{"compound": "Mn₅NiSi₆", "space_group": "P3, No. 143", "system": "double counting: fixed, bands: r2scan, kelvin: 600", "method": "r2SCAN+DMFT at 600 K with a fixed double counting, paramagnetic", "Eg (DMFT, paramagnetic) [eV]": 0.0, "DMFT long-time local moment along one axis in the paramagnetic state, maximum over sites [Bohr magnetons]": 0.95, "largest DMFT instantaneous on-site magnetic moment (z component) [Bohr magnetons]": 2.01}
{"compound": "V₆InSn", "space_group": "Pm3̄, No. 200", "system": "double counting: fixed, bands: pbesol, kelvin: 600", "method": "PBEsol+DMFT at 600 K with a fixed double counting, paramagnetic", "Eg (DMFT, paramagnetic) [eV]": 0.0, "correlation-induced mass enhancement calculated with DMFT": 1.43, "γ_DMFT per f.u. [mJ/(mol K²)]": 60.0, "DMFT long-time local moment along one axis in the paramagnetic state, maximum over sites [Bohr magnetons]": 0.47, "largest DMFT instantaneous on-site magnetic moment (z component) [Bohr magnetons]": 1.96}
{"compound": "Co₈Ni₃", "space_group": "C2/m, No. 12", "method": "PBEsol+DMFT at 600 K with a fixed double counting, paramagnetic", "Eg (DMFT, paramagnetic) [eV]": 0.0, "correlation-induced mass enhancement calculated with DMFT": 2.29, "γ_DMFT per f.u. [mJ/(mol K²)]": 183.6, "largest DMFT instantaneous on-site magnetic moment (z component) [Bohr magnetons]": 1.64, "DMFT long-time local moment along one axis in the paramagnetic state, maximum over sites [Bohr magnetons]": 0.88}
{"compound": "TiRhAs", "space_group": "Pnma", "method": "r2SCAN+DMFT at 600 K with a fixed double counting, paramagnetic", "Eg (DMFT, paramagnetic) [eV]": 0.0, "instantaneous on-site magnetic moment m_inst (DMFT) [Bohr magnetons]": 1.571, "long-time μ_loc (DMFT) [Bohr magnetons]": 0.02}